Simulation summary

Ga4Mg4Ba3 (Immm) was studied in r²SCAN, where its Im ε_inter at ħω = 3 eV equals 9.3 and its Im ε_inter at ħω = 5 eV equals 4.9.
Ir4TaSc3 (I4/mmm) was studied in r²SCAN, where its Im ε_inter at ħω = 3 eV equals 13 and its Im ε_inter at ħω = 5 eV equals 16.
PdTi6As2 (P-62m) was studied in r²SCAN, where its Im ε_inter at ħω = 0.5 eV equals 53, its Im ε_inter at ħω = 0.75 eV equals 41, its Im ε_inter at ħω = 1 eV equals 36, its Im ε_inter at ħω = 1.25 eV equals 43, its Im ε_inter at ħω = 1.5 eV equals 33 and its Im ε_inter at ħω = 2 eV equals 22.
Within r²SCAN, Cu2Pt5Pd5 (C2/m) is found to have an Im ε_inter at ħω = 0.5 eV of 155, an Im ε_inter at ħω = 0.75 eV of 90, an Im ε_inter at ħω = 1 eV of 63, an Im ε_inter at ħω = 1.25 eV of 42, an Im ε_inter at ħω = 1.5 eV of 31 and an Im ε_inter at ħω = 2 eV of 20.
Within r²SCAN, MgPdSi (P21/c) is found to have an Im ε_inter at ħω = 0.5 eV of 65, an Im ε_inter at ħω = 0.75 eV of 44, an Im ε_inter at ħω = 1 eV of 31, an Im ε_inter at ħω = 1.25 eV of 32, an Im ε_inter at ħω = 1.5 eV of 25 and an Im ε_inter at ħω = 2 eV of 16.
Within r²SCAN, In5Ga2Sn5 (C2/m) is found to have an Im ε_inter at ħω = 3 eV of 6.5 and an Im ε_inter at ħω = 5 eV of 1.5.
ZrNbSi (Pnma) was studied in r²SCAN, where its Im ε_inter at ħω = 0.5 eV equals 56, its Im ε_inter at ħω = 0.75 eV equals 47, its Im ε_inter at ħω = 1 eV equals 38, its Im ε_inter at ħω = 1.25 eV equals 30, its Im ε_inter at ħω = 1.5 eV equals 27 and its Im ε_inter at ħω = 2 eV equals 22.
Within r²SCAN, Sn5IrCa (P4/mmm) is found to have an Im ε_inter at ħω = 3 eV of 17 and an Im ε_inter at ħω = 5 eV of 7.0.